First-principles data

Crystal & Space group & Case & Functional & Remark & Highest charge state in which the defect is stable [e] & Lowest stable charge state q$_{min}$ [e] \\
\hline
α-quartz SiO2 & P3221 & Ga on Si's site next to interstitial H & HSE06 & shallow levels aren't counted & 1 & -2 \\